DFT-r2SCAN run on GaZnPO (space group Pca21, No. 29) finished: unit cell volume = 249.9 Å³, number of atoms in the cell = 16
DFT-r2SCAN run on Mg5O6 (space group I4/mmm, No. 139) finished: unit-cell volume (Z = 2) = 212.7 Å³, volume per atom = 9.670 Å³
SOGGA run on NbV2TiO8 (space group C222, No. 21) finished: volume of the conventional unit cell = 272.7 Å³, number of formula units Z = 2
rVV10 run on stibnite antimony sulfide finished: unit cell volume = 509.6 Å³, number of atoms in the cell = 20
SCAN run on RhSn2 (space group I4/mcm) finished: cell volume (12 atoms) = 232.9 Å³, volume per atom = 19.41 Å³
PET-MAD-S 1.6 (machine-learned potential) run on AuPtLaAl (space group R3m, No. 160) finished: unit cell volume (hexagonal axes) = 259.6 Å³, number of atoms in the cell = 12, volume per atom = 21.64 Å³
DFT-PBEsol run on Nb3Cu5 (space group P4/mmm) finished: unit cell volume (Z = 1) = 109.6 Å³, volume per atom = 13.70 Å³
PET-OMAD-S (machine-learned potential) run on ScTiCu4ZnAl (space group P4/mmm) finished: cell volume V = 109.0 Å³, number of atoms in the cell = 8, volume per atom = 13.63 Å³
DFT-r2SCAN run on NiInO2 (space group C2/m, No. 12) finished: unit-cell volume = 97.10 Å³, number of formula units Z = 2
PBE+D3(BJ) run on Mo3ReS4Se4 (space group P-6m2) finished: unit cell volume (12 atoms) = 221.5 Å³
DFT-HSE06 run on magnetite (Fe3O4) (space group Fd-3m) finished: volume of the unit cell = 604.4 Å³, number of formula units Z = 8
SevenNet-l3i5 (machine-learned potential) run on HfGe2TiO8 (space group Pmm2, No. 25) (remark: doubtful: it relaxed to a cell whose proportions differ from the given one's by over 8%) finished: unit cell volume = 151.5 Å³, number of atoms in the cell = 12
DFT-PBEsol run on CoMoNbTi (space group Imm2, No. 44) finished: cell volume (Z = 2) = 117.2 Å³
r2SCAN+rVV10 run on BiNb2Ta (space group P42/mmc, No. 131) finished: conventional cell volume = 152.1 Å³, number of atoms in the cell = 8
DFT-PBEsol run on Fe3Co3IrIn (space group Pmmm) finished: unit-cell volume = 99.89 Å³, number of formula units Z = 1
DFT-HSE06 run on Pb3LiSiSe4I3 (space group P63, No. 173) finished: volume of the unit cell = 762.5 Å³, number of atoms in the cell = 24, volume per atom = 31.77 Å³
r2SCAN+D3(BJ) run on Ga6Se5S (space group P3m1, No. 156) finished: unit cell volume (Z = 1) = 287.3 Å³, volume per atom = 23.94 Å³
DFT-PBE run on CaIrSi3 (space group I4mm) finished: unit cell volume (Z = 2) = 176.0 Å³
DFT-r2SCAN run on La5CsGe2Te4 (space group P21/m, No. 11) finished: unit cell volume = 872.2 Å³, number of formula units Z = 2, volume per atom = 36.34 Å³
DFT-r2SCAN run on Al3Nb4Zr2C3 (space group C2/c, No. 15) finished: cell volume V = 733.9 Å³, number of formula units Z = 4
DFT-r2SCAN run on TaTi2C3 (space group P-3m1, No. 164) finished: unit cell volume = 62.94 Å³, number of formula units Z = 1
GFN1-xTB (tight binding) run on Ag4BrCl3 (space group Pm-3m) finished: cell volume V = 181.0 Å³, number of formula units Z = 1
DFT-r2SCAN run on CuBiSe2 (space group Pnma, No. 62) finished: volume of the conventional unit cell (Z = 4) = 401.3 Å³
DFT (LDA) run on Zr4SiC3 (space group P63/mmc) finished: unit cell volume = 225.0 Å³, number of formula units Z = 2
r2SCAN+rVV10 run on Bi4Ca2Sr3 (space group P21/c, No. 14) finished: unit cell volume = 626.4 Å³, number of atoms in the cell = 18
PET-OMat-S (machine-learned potential) run on BaCuCrAs2 (space group I-4m2) finished: volume of the unit cell (10 atoms) = 220.9 Å³, volume per atom = 22.09 Å³
DFT-HSE06 run on Al2Ga2N3P (space group Cmm2, No. 35) finished: unit cell volume (Z = 2) = 206.9 Å³
r2SCAN+SOC run on Al4CuLaGe2 (space group R-3m, No. 166) finished: unit cell volume (hexagonal axes, 24 atoms) = 475.1 Å³
DFT-r2SCAN run on cuprous sulfate (space group Fddd, No. 70) finished: unit cell volume (56 atoms) = 703.9 Å³
DFT-PBE run on AlIn3 (space group I4/mmm) finished: unit cell volume = 201.4 Å³, number of formula units Z = 2
r2SCAN+U run on TiZrAu2O5 (space group P-1, No. 2) finished: unit cell volume (36 atoms) = 482.0 Å³
DFT-r2SCAN run on Co6HfLaB4 (space group Pmmm, No. 47) finished: volume of the conventional unit cell = 129.1 Å³, number of atoms in the cell = 12